First-principles data

## Na2CrNpO6 (space group P21/c)
r2SCAN+U results
Vzz(Na): -0.62 ×10²¹ V/m²
asymmetry parameter of the electric field gradient at Na: 0.56
Na NQCC (absolute value): 1.57 MHz
frequency of the uppermost Na NQR line: 0.824 MHz
Vzz(Cr): -0.21 ×10²¹ V/m²
asymmetry parameter of the electric field gradient at Cr: 0.80

## VNi2P2 (space group P-3m1)
r²SCAN results
Vzz(V): -3.77 ×10²¹ V/m²
asymmetry parameter of the electric field gradient at V: 0.06
V NQCC (absolute value): 4.74 MHz
frequency of the uppermost V NQR line: 1.01 MHz
Vzz(Ni): 1.95 ×10²¹ V/m²
asymmetry parameter of the electric field gradient at Ni: 0.24

## Sc4AgAl3 (space group I4/mmm)
r²SCAN results
Vzz(Sc): 0.42 ×10²¹ V/m²
asymmetry parameter of the electric field gradient at Sc: 0.73
Sc NQCC (absolute value): 2.26 MHz
frequency of the uppermost Sc NQR line: 0.457 MHz
Vzz(Ag): -0.81 ×10²¹ V/m²
asymmetry parameter of the electric field gradient at Ag: 0.00

## CaIn2Ge2 (space group P-3m1)
r²SCAN results
Vzz(Ca): 0.54 ×10²¹ V/m²
asymmetry parameter of the electric field gradient at Ca: 0.00
Ca NQCC (absolute value): 0.535 MHz
frequency of the uppermost Ca NQR line: 0.115 MHz
Vzz(In): 4.74 ×10²¹ V/m²
asymmetry parameter of the electric field gradient at In: 0.00

## Ba5Ag2Bi (space group I4/mcm)
r²SCAN results
Vzz(Ag): -5.78 ×10²¹ V/m²
asymmetry parameter of the electric field gradient at Ag: 0.44
Vzz(Bi): -3.28 ×10²¹ V/m²
asymmetry parameter of the electric field gradient at Bi: 0.47
Bi NQCC (absolute value): 33.5 MHz
frequency of the uppermost Bi NQR line: 5.48 MHz

## Sc4AgAl12 (space group Im-3m)
r²SCAN results
Vzz(Sc): 2.59 ×10²¹ V/m²
asymmetry parameter of the electric field gradient at Sc: 0.00
Sc NQCC (absolute value): 13.8 MHz
frequency of the uppermost Sc NQR line: 2.96 MHz
Vzz(Ag): 0.00 ×10²¹ V/m²

## CaYAuSe3 (space group P2_1/m)
r²SCAN results
Vzz(Ca): 1.39 ×10²¹ V/m²
asymmetry parameter of the electric field gradient at Ca: 0.66
Ca NQCC (absolute value): 1.37 MHz
frequency of the uppermost Ca NQR line: 0.280 MHz
Vzz(Y): 1.18 ×10²¹ V/m²
asymmetry parameter of the electric field gradient at Y: 0.11

## VNi6Pt2 (space group C2/m)
r²SCAN results
Vzz(V): 2.22 ×10²¹ V/m²
asymmetry parameter of the electric field gradient at V: 0.11
V NQCC (absolute value): 2.79 MHz
frequency of the uppermost V NQR line: 0.598 MHz

## A15 vanadium-gallium
r²SCAN results
Vzz(V): -1.40 ×10²¹ V/m²
asymmetry parameter of the electric field gradient at V: 0.52
V NQCC (absolute value): 1.76 MHz
frequency of the uppermost V NQR line: 0.366 MHz
Vzz(Ga): 1.04 ×10²¹ V/m²
asymmetry parameter of the electric field gradient at Ga: 0.00

## ordered Mg4In0.5Ga2.5 (space group I-4)
r²SCAN results
Vzz(In): 9.35 ×10²¹ V/m²
asymmetry parameter of the electric field gradient at In: 0.00
In NQCC (absolute value): 175 MHz
frequency of the uppermost In NQR line: 29.1 MHz

## La2RuRh3As4 (space group P-4m2)
r²SCAN results
Vzz(La): 0.41 ×10²¹ V/m²
asymmetry parameter of the electric field gradient at La: 0.87
La NQCC (absolute value): 2.03 MHz
frequency of the uppermost La NQR line: 0.399 MHz
Vzz(Ru): -5.64 ×10²¹ V/m²
asymmetry parameter of the electric field gradient at Ru: 0.00

## Na3TiIr3S8 (space group R-3m)
r²SCAN results
Vzz(Na): 0.30 ×10²¹ V/m²
asymmetry parameter of the electric field gradient at Na: 0.25
Na NQCC (absolute value): 0.761 MHz
frequency of the uppermost Na NQR line: 0.384 MHz
Vzz(Ti): 0.54 ×10²¹ V/m²
asymmetry parameter of the electric field gradient at Ti: 0.00

## AgGaP2Se6 (space group Pbca)
r2SCAN+rVV10 results
Vzz(Ag): 9.48 ×10²¹ V/m²
asymmetry parameter of the electric field gradient at Ag: 0.27
Vzz(Ga): -2.66 ×10²¹ V/m²
asymmetry parameter of the electric field gradient at Ga: 0.74
Ga NQCC (absolute value): 11.0 MHz
frequency of the uppermost Ga NQR line: 5.97 MHz

## C14H17ClN2OS2 (space group P-1)
r2SCAN+rVV10 results
Vzz(O): -15.1 ×10²¹ V/m²
asymmetry parameter of the electric field gradient at O: 0.15
O NQCC (absolute value): 9.32 MHz
frequency of the uppermost O NQR line: 2.78 MHz
Vzz(Cl): 34.6 ×10²¹ V/m²
asymmetry parameter of the electric field gradient at Cl: 0.07

## YPd2Cu (space group I4/mmm)
r²SCAN results
Vzz(Cu): -6.19 ×10²¹ V/m²
asymmetry parameter of the electric field gradient at Cu: 0.00
Cu NQCC (absolute value): 32.9 MHz
frequency of the uppermost Cu NQR line: 16.5 MHz

## Cr2Ir3Zn (space group P4/mmm)
r²SCAN results
Vzz(Cr): -1.57 ×10²¹ V/m²
asymmetry parameter of the electric field gradient at Cr: 0.00
Cr NQCC (absolute value): 5.69 MHz
frequency of the uppermost Cr NQR line: 2.84 MHz
Vzz(Zn): -1.17 ×10²¹ V/m²
asymmetry parameter of the electric field gradient at Zn: 0.00

## Y2CuInS4 (space group Cmcm)
r²SCAN results
Vzz(In): 3.35 ×10²¹ V/m²
asymmetry parameter of the electric field gradient at In: 0.16
In NQCC (absolute value): 62.5 MHz
frequency of the uppermost In NQR line: 10.4 MHz

## Cs2CdZnF6 (space group Fm-3m)
r²SCAN results
Vzz(Cs): 0.00 ×10²¹ V/m²
Vzz(Cd): 0.00 ×10²¹ V/m²
Vzz(Zn): 0.00 ×10²¹ V/m²
Vzz(F): 10.0 ×10²¹ V/m²
asymmetry parameter of the electric field gradient at F: 0.00

## ZrRhPdPt (space group Pmmm)
r²SCAN results
Vzz(Zr): -1.25 ×10²¹ V/m²
asymmetry parameter of the electric field gradient at Zr: 0.96
Zr NQCC (absolute value): 5.31 MHz
frequency of the uppermost Zr NQR line: 1.41 MHz
Vzz(Rh): -5.12 ×10²¹ V/m²
asymmetry parameter of the electric field gradient at Rh: 0.12

## CoRh4Ge2 (space group R-3m)
r²SCAN results
Vzz(Co): -0.08 ×10²¹ V/m²
asymmetry parameter of the electric field gradient at Co: 0.00
Co NQCC (absolute value): 0.802 MHz
frequency of the uppermost Co NQR line: 0.172 MHz
Vzz(Ge): 0.67 ×10²¹ V/m²
asymmetry parameter of the electric field gradient at Ge: 0.00

## CaAlGeF (space group P4/nmm)
r²SCAN results
Vzz(Ca): 1.28 ×10²¹ V/m²
asymmetry parameter of the electric field gradient at Ca: 0.00
Ca NQCC (absolute value): 1.26 MHz
frequency of the uppermost Ca NQR line: 0.270 MHz
Vzz(Al): 0.065 ×10²¹ V/m²
asymmetry parameter of the electric field gradient at Al: 0.00

## Zr6In5Ga (space group Immm)
r²SCAN results
Vzz(Ga): -8.87 ×10²¹ V/m²
asymmetry parameter of the electric field gradient at Ga: 0.21
Ga NQCC (absolute value): 36.7 MHz
frequency of the uppermost Ga NQR line: 18.5 MHz

## Ho3Ru2Ge3 (space group Cmcm)
r²SCAN results
Vzz(Ru): -5.91 ×10²¹ V/m²
asymmetry parameter of the electric field gradient at Ru: 0.53
Ru NQCC (absolute value): 65.7 MHz
frequency of the uppermost Ru NQR line: 18.8 MHz

## Cs4HgCl6 (space group P4/mnc)
r2SCAN+rVV10 results
Vzz(Cs): -6.54 ×10²¹ V/m²
asymmetry parameter of the electric field gradient at Cs: 0.36
Cs NQCC (absolute value): 0.543 MHz
frequency of the uppermost Cs NQR line: 0.115 MHz